NaPbCoH6 (Cm) by r2SCAN => unit-cell volume 188.6 Å³, number of formula units Z 2
Hf1 Sn1 Te6 Zr1 (P3m1) by PBE+D3(BJ) => unit-cell volume 266.1 Å³, number of formula units Z 1
Mn4 Pt5 (I4/mmm) by PBEsol => unit-cell volume (18 atoms) 257.8 Å³
Co1 Cu2 Ni3 (P2/m) by PBEsol => unit-cell volume 64.00 Å³, number of atoms in the cell 6